Task: estimate the LAK result for jamesonite (FePb4S14Sb6) (remark: it relaxed far from the starting structure; in its own antiferromagnetic order).
Answer: net magnetic moment 0.00 μB/formula unit

Task: estimate the r²SCAN+rVV10 result for Ba2NbO4 (I4/mmm, no. 139).
Answer: net magnetic moment 0.00 μB/formula unit

Q: What does r²SCAN+rVV10 give for CsFeScTe3 (P21/m)?
A: The net magnetic moment is 0.00 μB/formula unit.

Task: estimate the r²SCAN result for AlCCrV (P-6m2, no. 187).
Answer: net magnetic moment 0.00 μB/formula unit

Task: estimate the r²SCAN result for Ca2FeO6Pt (P2_1/c, no. 14).
Answer: net magnetic moment 0.00 μB/formula unit

Task: estimate the r²SCAN result for Al2Fe5Ga (I4/mmm, no. 139) (remark: doubtful: it relaxed to a cell whose proportions differ from the given one's by over 8%; other calculations of this phase find no net moment).
Answer: net magnetic moment 11.92 μB/formula unit

Task: estimate the N12 result for Co5Ni2 (C2/m, no. 12).
Answer: net magnetic moment 8.96 μB/formula unit

Task: estimate the r²SCAN result for GaO4Os (I4_1md, no. 109).
Answer: net magnetic moment 0.00 μB/formula unit

Task: estimate the r²SCAN+rVV10 result for CoMn3O8Rb (R-3m, no. 166) (remark: the magnetic order is undecided).
Answer: net magnetic moment 9.00 μB/formula unit

Task: estimate the GGA-PBE result for Cr2O6W (P-31c, no. 163).
Answer: net magnetic moment 0.00 μB/formula unit

Task: estimate the r²SCAN result for AlPSZn (R3m, no. 160).
Answer: net magnetic moment 0.00 μB/formula unit

Q: What does r²SCAN give for K2LiAlF6 (P4/mmm)?
A: The net magnetic moment is 0.00 μB/formula unit.

Q: What does r²SCAN give for B4MoV (Immm, no. 71)?
A: The net magnetic moment is 0.00 μB/formula unit.

Q: What does r²SCAN give for half-Heusler InLiSn?
A: The net magnetic moment is 0.00 μB/formula unit.

Task: estimate the PBEsol+SOC result for VTe2 (Pnnm) (remark: not the ground state).
Answer: net magnetic moment 0.00 μB/formula unit

Q: What does r²SCAN+U give for MgNiO9Ti3Zn (P3, no. 143) (remark: the magnetic order is undecided)?
A: The net magnetic moment is 0.00 μB/formula unit.